Hf2YRbO6 in P21/c, monoclinic was studied in r2SCAN meta-GGA, where its volume of the unit cell equals 570.8 Å³ and its number of atoms in the cell equals 40.
Ta3Hf3GeSi2 in P-62m, hexagonal was studied in r2SCAN meta-GGA, where its unit cell volume equals 159.5 Å³ and its number of atoms in the cell equals 9.